DFT results

At the PET-OMat-S (machine-learned potential) level, AlIn2N2P (Pm) shows a unit cell volume (Z = 2) of 203.1 Å³.

At the r2SCAN+rVV10 level, MgSSeTe2Zn3 (Pm) shows a volume of the unit cell (8 atoms) of 203.5 Å³ and a volume per atom of 25.43 Å³.